At the DFT-r2SCAN level, As1 Cd1 Ge1 P1 (space group Cc) shows a Pugh's ductility index (B/G) of 1.94, a longitudinal wave velocity of 4.73 km/s, a transverse speed of sound of 2.62 km/s, a mean sound velocity v_m of 2.92 km/s, a θ_Debye of 302 K and a minimum lattice thermal conductivity κ_min of 0.67 W m-1 K-1.

According to DFT-r2SCAN, As1 Nb3 Se3 (space group P6_3/m) (remark: metallic, and in good metals electrons carry most of the heat) has a Pugh's ductility index (B/G) of 1.71, a longitudinal wave velocity of 4.83 km/s, a transverse speed of sound of 2.77 km/s, a mean sound velocity v_m of 3.07 km/s, a θ_Debye of 328 K and a minimum lattice thermal conductivity κ_min of 0.74 W m-1 K-1.

According to DFT-r2SCAN, Ir1 Pt3 Sc2 Si4 (space group P-4m2) (remark: metallic, and in good metals electrons carry most of the heat) has a Pugh's ductility index (B/G) of 2.95, a longitudinal wave velocity of 5.17 km/s, a transverse speed of sound of 2.50 km/s, a mean sound velocity v_m of 2.81 km/s, a θ_Debye of 332 K and a minimum lattice thermal conductivity κ_min of 0.89 W m-1 K-1.

According to DFT-r2SCAN, Ge4 Pd2 Y3 (space group C2/m) (remark: metallic, and in good metals electrons carry most of the heat) has a Pugh's ductility index (B/G) of 1.99, a longitudinal wave velocity of 4.92 km/s, a transverse speed of sound of 2.70 km/s, a mean sound velocity v_m of 3.01 km/s, a θ_Debye of 329 K and a minimum lattice thermal conductivity κ_min of 0.78 W m-1 K-1.

At the DFT-r2SCAN level, γ-Au5Zn8 (remark: metallic, and in good metals electrons carry most of the heat) shows a Pugh's ductility index (B/G) of 2.69, a longitudinal wave velocity of 3.89 km/s, a transverse speed of sound of 1.94 km/s, a mean sound velocity v_m of 2.18 km/s, a θ_Debye of 260 K and a minimum lattice thermal conductivity κ_min of 0.70 W m-1 K-1.

At the DFT-r2SCAN level, B6 Ba2 O12 Pb1 (space group R-3c) shows a Pugh's ductility index (B/G) of 2.98, a longitudinal wave velocity of 4.12 km/s, a transverse speed of sound of 1.99 km/s, a mean sound velocity v_m of 2.23 km/s, a θ_Debye of 280 K and a minimum lattice thermal conductivity κ_min of 0.80 W m-1 K-1.

At the DFT-r2SCAN level, Ba1 O6 Si2 Sn1 (space group Cmcm) shows a Pugh's ductility index (B/G) of 1.81, a longitudinal wave velocity of 5.54 km/s, a transverse speed of sound of 3.12 km/s, a mean sound velocity v_m of 3.47 km/s, a θ_Debye of 418 K and a minimum lattice thermal conductivity κ_min of 1.1 W m-1 K-1.

At the DFT-r2SCAN level, Al4 Au1 Rh3 (space group P4/mmm) (remark: metallic, and in good metals electrons carry most of the heat) shows a Pugh's ductility index (B/G) of 2.29, a longitudinal wave velocity of 5.73 km/s, a transverse speed of sound of 3.01 km/s, a mean sound velocity v_m of 3.37 km/s, a θ_Debye of 417 K and a minimum lattice thermal conductivity κ_min of 1.1 W m-1 K-1.